According to r²SCAN with HSE06 band edges, Al on Ti's site in Hf3TiO8 (P-1) has an emission linewidth at 300 K for electron capture by the 0 charge state of 0.65 eV.

According to r²SCAN with HSE06 band edges, interstitial N in Mg2NF (I41/amd) has a FWHM at 300 K of the luminescence from hole capture by a centre of charge 0 of 0.74 eV.

According to r²SCAN+rVV10 with HSE06 band edges, a phosphorus vacancy (V_{P}) in o-silicon monophosphide (4a (0, 0.11, 0.35)) has an emission linewidth at 300 K for electron capture by the 0 charge state of 0.25 eV.

According to r²SCAN with HSE06 band edges, an arsenic vacancy (V_{As}) in monoclinic Zn2Sn2AsP3 (C2) has an emission linewidth at 300 K for electron capture by the +1 charge state of 0.21 eV.

According to r²SCAN with HSE06 band edges, a hydrogen interstitial (H_{i}) in CoSb2-type rhodium diphosphide (remark: further charges may be stable) has a FWHM at 300 K of the luminescence from hole capture by a centre of charge -1 of 0.29 eV.

According to r²SCAN with HSE06 band edges, a sulfur antisite on the mercury site (S_{Hg}) in orthorhombic Mg3HgS4 (Pmn21) has a FWHM at 300 K of the luminescence from hole capture by a centre of charge -1 of 0.55 eV.

According to r²SCAN with HSE06 band edges, a calcium vacancy (V_{Ca}) in calcium magnesium disilicate diopside has an emission linewidth at 300 K for electron capture by the -1 charge state of 0.85 eV.

At the r²SCAN with HSE06 band edges level, a substitutional fluorine impurity at the oxygen site (F_{O}) in cubic Ba2SrSeO6 (Fm-3m) shows a FWHM at 300 K of the luminescence from hole capture by a centre of charge 0 of 0.80 eV.

According to r²SCAN with HSE06 band edges, Sb on Te's site in TeO3 (R-3c) (remark: further charges may be stable) has an emission linewidth at 300 K for electron capture by the 0 charge state of 0.63 eV.

According to r²SCAN with HSE06 band edges, an iron interstitial (Fe_{i}) in rhombohedral lead zirconate titanate 50/50 (R3m) (remark: further charges may be stable) has a FWHM at 300 K of the luminescence from hole capture by a centre of charge +2 of 0.47 eV.

At the r²SCAN with HSE06 band edges level, O on N's site in Zn3WN4 (Pmn21) (site 2a at 0 0.83 0.15) shows a FWHM at 300 K of the luminescence from hole capture by a centre of charge 0 of 0.50 eV.

According to r²SCAN with HSE06 band edges, a substitutional sulfur impurity at the fluorine site (S_{F}) in monoclinic CaMg(AsO4)F (C2/c) (remark: further charges may be stable) has a FWHM at 300 K of the luminescence from hole capture by a centre of charge -1 of 0.69 eV.

At the r²SCAN with HSE06 band edges level, a substitutional fluorine impurity at the oxygen site (F_{O}) in rhombohedral Li8TaNb7O24 (R3) (9b (0.02, 0.67, 0.22)) (remark: further charges may be stable) shows a FWHM at 300 K of the luminescence from hole capture by a centre of charge 0 of 0.63 eV.

According to r²SCAN with HSE06 band edges, a substitutional nitrogen impurity at the sulfur site (N_{S}) in orthorhombic MgZn2S3 (Imm2) (2b (0, 0.5, 0.23)) has an emission linewidth at 300 K for electron capture by the 0 charge state of 0.43 eV.

At the r²SCAN with HSE06 band edges level, a sulfur antisite on the zinc site (S_{Zn}) in monoclinic HgZnS2 (Cm) (2a (0.49, 0, 0.48)) (remark: further charges may be stable) shows an emission linewidth at 300 K for electron capture by the +1 charge state of 0.35 eV.

According to r²SCAN with HSE06 band edges, interstitial tin (Sn_{i}) in pyrochlore lutetium stannate (remark: further charges may be stable) has an emission linewidth at 300 K for electron capture by the +3 charge state of 0.70 eV.

At the r²SCAN with HSE06 band edges level, interstitial tantalum (Ta_{i}) in natrotantite (Na2Ta4O11) (remark: further charges may be stable) shows a FWHM at 300 K of the luminescence from hole capture by a centre of charge +3 of 0.62 eV.

At the r²SCAN+rVV10 with HSE06 band edges level, a selenium antisite on the tin site (Se_{Sn}) in monoclinic Al4SnSe7 (Pc) shows an emission linewidth at 300 K for electron capture by the -1 charge state of 0.55 eV.

At the r²SCAN with HSE06 band edges level, a substitutional lithium impurity at the calcium site (Li_{Ca}) in cubic Ca6SnO8 (Fm-3m) shows an emission linewidth at 300 K for electron capture by the 0 charge state of 0.59 eV.

According to r²SCAN with HSE06 band edges, a substitutional aluminum impurity at the magnesium site (Al_{Mg}) in rhombohedral La2MgNiO6 (R-3) (remark: further charges may be stable) has a FWHM at 300 K of the luminescence from hole capture by a centre of charge 0 of 0.48 eV.

At the r²SCAN with HSE06 band edges level, a substitutional oxygen impurity at the fluorine site (O_{F}) in trigonal BaInGaF6 (P3m1) (Wyckoff position 3d (0.83, 0.17, 0.47)) shows an emission linewidth at 300 K for electron capture by the 0 charge state of 0.77 eV.

According to r²SCAN with HSE06 band edges, a substitutional tin impurity at the bismuth site (Sn_{Bi}) in triclinic Bi3TaO7 (P-1) (lattice site 2i, frac. coords [0.27, 0.54, 0.87]) has an emission linewidth at 300 K for electron capture by the 0 charge state of 0.65 eV.

According to r²SCAN with HSE06 band edges, a substitutional potassium impurity at the gallium site (K_{Ga}) in zinc-blende gallium(III) arsenide (F-43m) (remark: further charges may be stable) has a FWHM at 300 K of the luminescence from hole capture by a centre of charge -2 of 0.31 eV.

According to r²SCAN with HSE06 band edges, a substitutional lithium impurity at the magnesium site (Li_{Mg}) in 6H-rubidium magnesium trifluoride (Wyckoff position 4f (1/3, 2/3, 0.65)) (remark: further charges may be stable) has an emission linewidth at 300 K for electron capture by the 0 charge state of 0.98 eV.